| Formula | Symmetry | Functional | Remark | Result |
|---|---|---|---|---|
| Cu2GeSe2S | Cmc21 | r²SCAN | - | unit-cell volume (Z = 4) 489.6 Å³; volume per atom 20.40 Å³ |
| CaLi2 | I4/mmm | PET-OMAD-S (machine-learned potential) | - | unit-cell volume 162.3 Å³; number of atoms in the cell 6; volume per atom 27.05 Å³ |
| BaSb<sub>3</sub> | No. 14 | PET-OMat-S (machine-learned potential) | - | unit-cell volume (16 atoms) 599.0 Å³ |
| LiSe<sub>2</sub> | No. 205 | PET-MAD-S 1.6 (machine-learned potential) | - | unit-cell volume (Z = 4) 261.6 Å³; volume per atom 21.80 Å³ |
| PaPuBr<sub>5</sub> | No. 11 | r2SCAN+rVV10 | - | unit-cell volume 425.2 Å³; number of formula units Z 2 |
| BaCuGe | No. 187 | r²SCAN | - | unit-cell volume (3 atoms) 77.91 Å³ |
| GaP | - | GFN1-xTB (tight binding) | - | unit-cell volume 180.3 Å³; number of atoms in the cell 8 |
| Mn2Ru2Al | I4/mmm | r²SCAN | - | unit-cell volume 134.9 Å³; number of atoms in the cell 10 |
| MgPd<sub>2</sub>Zn<sub>2</sub>Ga<sub>2</sub> | No. 166 | r²SCAN | - | unit-cell volume (hexagonal axes) 328.9 Å³; number of atoms in the cell 21; volume per atom 15.66 Å³ |
| Cu<sub>2</sub>InAlS<sub>4</sub> | No. 82 | r²SCAN | - | unit-cell volume 315.8 Å³; number of formula units Z 2 |
| BaPbSn<sub>2</sub>O<sub>6</sub> | No. 38 | PBE | - | unit-cell volume 289.8 Å³; number of formula units Z 2; volume per atom 14.49 Å³ |
| NiAs-type TiS | - | LDA | - | unit-cell volume (Z = 2) 56.03 Å³ |
| Ba<sub>2</sub>BiTaO<sub>6</sub> | No. 14 | r²SCAN | doubtful | unit-cell volume (Z = 2) 314.5 Å³ |
| ordered In<sub>0.75</sub>Ga<sub>0.25</sub>P | No. 47 | PBEsol | - | unit-cell volume (8 atoms) 159.5 Å³; volume per atom 19.93 Å³ |
| CaAl<sub>2</sub>Sb<sub>2</sub> | No. 166 | PBEsol | - | unit-cell volume (hexagonal axes, Z = 3) 420.1 Å³ |
| Li<sub>2</sub>RhIn | No. 216 | revTPSS | - | unit-cell volume (Z = 4) 241.6 Å³; volume per atom 15.10 Å³ |
| K<sub>2</sub>HgSnSe<sub>4</sub> | No. 121 | PBEsol | - | unit-cell volume 447.3 Å³; number of formula units Z 2 |
| Li<sub>2</sub>HgIn<sub>2</sub>S<sub>5</sub> | No. 8 | r²SCAN | - | unit-cell volume 467.8 Å³; number of formula units Z 2 |
| CoCr<sub>5</sub>O<sub>9</sub> | No. 2 | r2SCANh | - | unit-cell volume 282.0 Å³; number of formula units Z 2; volume per atom 9.400 Å³ |
| ordered KGe<sub>0.5</sub>Sn<sub>0.5</sub>Bi | No. 156 | HISS | - | unit-cell volume (6 atoms) 217.9 Å³; volume per atom 36.32 Å³ |
| K5HfO3N | Pbca | r²SCAN | - | unit-cell volume (Z = 8) 1696 Å³ |
| CsLaO<sub>2</sub> | No. 194 | PET-MAD-S 1.6 (machine-learned potential) | - | unit-cell volume 167.4 Å³; number of atoms in the cell 8 |
| VCuAl | No. 129 | r2SCAN+SOC | - | unit-cell volume (6 atoms) 79.33 Å³; volume per atom 13.22 Å³ |
| ScMgCo4 | F-43m | r²SCAN | - | unit-cell volume 322.8 Å³; number of formula units Z 4 |
| RhCo<sub>2</sub>Ni<sub>2</sub>Al<sub>5</sub> | No. 123 | HISS | - | unit-cell volume 116.3 Å³; number of atoms in the cell 10 |
| γ′-Ni<sub>3</sub>Al | - | EAM (force field) | - | unit-cell volume 48.47 Å³; number of formula units Z 1 |
| InSe | R-3m | r2SCAN+rVV10 | - | unit-cell volume (hexagonal axes) 355.2 Å³; number of formula units Z 6 |
| BaSn<sub>2</sub>O<sub>3</sub> | No. 15 | r²SCAN | - | unit-cell volume (Z = 4) 501.4 Å³ |
| Bi4SeS | P-3m1 | vdW-DF | - | unit-cell volume (12 atoms) 403.4 Å³ |
| Sc3Os2Si | Fd-3m | r²SCAN | - | unit-cell volume 1716 Å³; number of formula units Z 16; volume per atom 17.88 Å³ |
| TlNO<sub>2</sub> | No. 152 | HSE06 | - | unit-cell volume (Z = 3) 211.6 Å³; volume per atom 17.63 Å³ |
| Y2RePt3Si4 | P-4m2 | MS0 | - | unit-cell volume 169.3 Å³; number of atoms in the cell 10 |